Task: estimate the r2SCAN + SOC result for negative charge carriers (e⁻) in magnesium tin oxide (MgSn$_{2}$O$_{3}$) (space group #62).
Answer: Seebeck coefficient S at T = 600 K and doping concentration 1e+18 cm⁻³ -544 μV/K, Seebeck coefficient S at T = 600 K and doping concentration 1e+19 cm⁻³ -348 μV/K, Seebeck coefficient S at T = 600 K and doping concentration 1e+20 cm⁻³ -173 μV/K and Seebeck coefficient S at T = 600 K and doping concentration 1e+21 cm⁻³ -81 μV/K

Task: estimate the r2SCAN + SOC result for holes in Al$_{2}$BaTe$_{2}$Se$_{2}$ (space group #66).
Answer: Seebeck coefficient S at T = 600 K and doping concentration 1e+18 cm⁻³ 609 μV/K, Seebeck coefficient S at T = 600 K and doping concentration 1e+19 cm⁻³ 411 μV/K, Seebeck coefficient S at T = 600 K and doping concentration 1e+20 cm⁻³ 219 μV/K and Seebeck coefficient S at T = 600 K and doping concentration 1e+21 cm⁻³ 66 μV/K

Task: estimate the HSE06 + SOC result for holes in strontium tin selenide (SrSn$_{3}$Se$_{4}$) (space group #6).
Answer: Seebeck coefficient S at T = 600 K and doping concentration 1e+18 cm⁻³ 462 μV/K, Seebeck coefficient S at T = 600 K and doping concentration 1e+19 cm⁻³ 268 μV/K and Seebeck coefficient S at T = 600 K and doping concentration 1e+20 cm⁻³ 101 μV/K

Task: estimate the HSE06 + SOC result for negative charge carriers (e⁻) in Ca$_{3}$Te$_{2}$Se (space group #71).
Answer: Seebeck coefficient S at T = 600 K and doping concentration 1e+18 cm⁻³ -572 μV/K, Seebeck coefficient S at T = 600 K and doping concentration 1e+19 cm⁻³ -374 μV/K, Seebeck coefficient S at T = 600 K and doping concentration 1e+20 cm⁻³ -186 μV/K and Seebeck coefficient S at T = 600 K and doping concentration 1e+21 cm⁻³ -54 μV/K

Task: estimate the HSE06 + SOC result for holes in Ba$_{2}$Se$_{3}$S (space group #1).
Answer: Seebeck coefficient S at T = 600 K and doping concentration 1e+18 cm⁻³ 655 μV/K, Seebeck coefficient S at T = 600 K and doping concentration 1e+19 cm⁻³ 457 μV/K, Seebeck coefficient S at T = 600 K and doping concentration 1e+20 cm⁻³ 261 μV/K and Seebeck coefficient S at T = 600 K and doping concentration 1e+21 cm⁻³ 93 μV/K

Task: estimate the r2SCAN + SOC result for electrons in Cu2Al2SeS3 (space group C2).
Answer: Seebeck coefficient S at T = 600 K and doping concentration 1e+18 cm⁻³ -450 μV/K, Seebeck coefficient S at T = 600 K and doping concentration 1e+19 cm⁻³ -264 μV/K and Seebeck coefficient S at T = 600 K and doping concentration 1e+20 cm⁻³ -139 μV/K

Task: estimate the HSE06 + SOC result for holes in gallium aluminum antimonide (Ga$_{3}$AlSb$_{4}$) (space group #215).
Answer: Seebeck coefficient S at T = 600 K and doping concentration 1e+18 cm⁻³ 494 μV/K, Seebeck coefficient S at T = 600 K and doping concentration 1e+19 cm⁻³ 300 μV/K and Seebeck coefficient S at T = 600 K and doping concentration 1e+20 cm⁻³ 132 μV/K

Task: estimate the r2SCAN + SOC result for holes in calcium tantalum oxide (CaTa$_{2}$O$_{6}$) (space group #12).
Answer: Seebeck coefficient S at T = 600 K and doping concentration 1e+18 cm⁻³ 774 μV/K, Seebeck coefficient S at T = 600 K and doping concentration 1e+19 cm⁻³ 576 μV/K, Seebeck coefficient S at T = 600 K and doping concentration 1e+20 cm⁻³ 380 μV/K and Seebeck coefficient S at T = 600 K and doping concentration 1e+21 cm⁻³ 202 μV/K

Task: estimate the HSE06 + SOC result for electrons in antifluorite Na2S (space group Fm-3m).
Answer: Seebeck coefficient S at T = 600 K and doping concentration 1e+18 cm⁻³ -432 μV/K, Seebeck coefficient S at T = 600 K and doping concentration 1e+19 cm⁻³ -239 μV/K and Seebeck coefficient S at T = 600 K and doping concentration 1e+20 cm⁻³ -85 μV/K

Q: What does r2SCAN + SOC give for holes in bismuth indium sulfide (BiInS$_{3}$) (space group #62)?
A: The Seebeck coefficient S at T = 600 K and doping concentration 1e+18 cm⁻³ is 770 μV/K, the Seebeck coefficient S at T = 600 K and doping concentration 1e+19 cm⁻³ is 572 μV/K, the Seebeck coefficient S at T = 600 K and doping concentration 1e+20 cm⁻³ is 375 μV/K and the Seebeck coefficient S at T = 600 K and doping concentration 1e+21 cm⁻³ is 188 μV/K.

Q: What does r2SCAN + SOC give for negative charge carriers (e⁻) in GeS (space group #11) (remark: The undoped crystal's own electrons and holes change the coefficient by 10 μV/K or more up to 10¹⁹ per cm³ at 600 K and up to 10¹⁹ at 900 K, and the second set's often at heavier doping and lower temperature too. Those values hang on the gap, and on giving electrons and holes the same relaxation time. r2SCAN usually makes a gap too narrow. HSE06 gives these bands a gap of 0.47 eV)?
A: The Seebeck coefficient S at T = 600 K and doping concentration 1e+18 cm⁻³ is -93 μV/K, the Seebeck coefficient S at T = 600 K and doping concentration 1e+19 cm⁻³ is -215 μV/K and the Seebeck coefficient S at T = 600 K and doping concentration 1e+20 cm⁻³ is -86 μV/K.

Q: What does r2SCAN + SOC give for holes in platinum tin selenide (PtSnSe$_{4}$) (space group #12) (remark: The undoped crystal's own electrons and holes change the coefficient by 10 μV/K or more up to 10¹⁹ per cm³ at 900 K, and the second set's often at heavier doping and lower temperature too. Those values hang on the gap, and on giving electrons and holes the same relaxation time. r2SCAN usually makes a gap too narrow. HSE06 gives these bands a gap of 0.99 eV)?
A: The Seebeck coefficient S at T = 600 K and doping concentration 1e+18 cm⁻³ is 504 μV/K, the Seebeck coefficient S at T = 600 K and doping concentration 1e+19 cm⁻³ is 315 μV/K, the Seebeck coefficient S at T = 600 K and doping concentration 1e+20 cm⁻³ is 144 μV/K and the Seebeck coefficient S at T = 600 K and doping concentration 1e+21 cm⁻³ is 58 μV/K.

Q: What does HSE06 + SOC give for holes in InGa7Sb8 (space group F-43m)?
A: The Seebeck coefficient S at T = 600 K and doping concentration 1e+18 cm⁻³ is 459 μV/K, the Seebeck coefficient S at T = 600 K and doping concentration 1e+19 cm⁻³ is 292 μV/K and the Seebeck coefficient S at T = 600 K and doping concentration 1e+20 cm⁻³ is 126 μV/K.

Task: estimate the HSE06 + SOC result for holes in LiSrSbS3 (space group P21/c).
Answer: Seebeck coefficient S at T = 600 K and doping concentration 1e+18 cm⁻³ 659 μV/K, Seebeck coefficient S at T = 600 K and doping concentration 1e+19 cm⁻³ 461 μV/K, Seebeck coefficient S at T = 600 K and doping concentration 1e+20 cm⁻³ 270 μV/K and Seebeck coefficient S at T = 600 K and doping concentration 1e+21 cm⁻³ 108 μV/K

Q: What does HSE06 + SOC give for negative charge carriers (e⁻) in SnK$_{2}$As$_{2}$S$_{6}$ (space group #147)?
A: The Seebeck coefficient S at T = 600 K and doping concentration 1e+18 cm⁻³ is -496 μV/K, the Seebeck coefficient S at T = 600 K and doping concentration 1e+19 cm⁻³ is -301 μV/K and the Seebeck coefficient S at T = 600 K and doping concentration 1e+20 cm⁻³ is -130 μV/K.